DFT results

Os₂SnTi (Fm3̄m, no. 225) by r2SCAN meta-GGA => volumetric mass density 14.60 g/cm3, signed distance to the hull of all other phases (positive above) 95 meV atom⁻¹, cohesive energy of the solid 6.30 eV/atom
Mo₃Nb (P4/mmm, no. 123) by PET-MAD-S 1.6 (machine-learned potential) => Hill-averaged shear modulus GH 77.50 GPa, Hill-averaged Young's modulus 200.5 GPa, elastic constant C11 259.7 GPa, elastic constant C12 131.7 GPa, elastic constant C13 96.21 GPa, elastic constant C33 290.1 GPa
ClCuY (P3̄m1, no. 164) by optB86b-vdW => average volume per atom 23.0 Å3/atom
TlCrCl3 (C2221) by r2SCAN+U => maximum magnetic moment on an individual atom 3.48 μB, magnetic polarization J 0.00 T, energy advantage of parallel spin alignment over the best alternative arrangement -6 meV per magnetic atom
CuITe₂ (P2₁/c, no. 14) by r2SCAN+rVV10 => hole effective mass in the heaviest direction 2.13 m_e, energy separation to the next band at the valence band maximum 0.26 eV, minimum energy separation to the next conduction band for states near the CBM 0.00 eV, minimum splitting between the top two valence bands near the VBM 0.00 eV, average in-plane electron effective mass 1.19 m_e
ordered Sn₀.₃Ge₀.₄Si₀.₃ (Cm, no. 8), phosphorus at the silicon position (site 2 of 3), 1/9 substitution by r2SCAN meta-GGA (remark: doubtful: the k-mesh, or the interpolation on it, may be too coarse) => substitution energy 0.02 eV
PbSrTe₂ (P4/mmm, no. 123) by DFT (PBEsol) => bulk elastic modulus 40 GPa
scrutinyite-type tin dioxide by DFT (PBE) => magnetic moment 0.00 μB/atom
Al₂Ga₂InSb₅ (R3m, no. 160), (112̄0) surface plane, t_film = 4.5 Å by DFT (PBE) => computed bandgap 1.15 eV
MgO₄Te (Cmmm, no. 65) by r2SCAN+rVV10 => me* 0.33 m_e
fcc palladium, neutral nitrogen in an interstitial position, 27-atom supercell by DFT (PBE) => largest displacement magnitude among host-lattice atoms 0.053 Å
CrO₆Ta₃ (P6₃22, no. 182) by DFT (PBE) => E_f -2.19 eV/atom